First-principles data

We ran r²SCAN on orthorhombic Os2Re4Ti13Sc2B18 (Cmmm) (partner: Cu(111)) and found that its r²SCAN adhesion energy per unit area on copper (111) is 3.65 J/m² and its r2SCAN wetting ratio with Cu(111) is 1.16.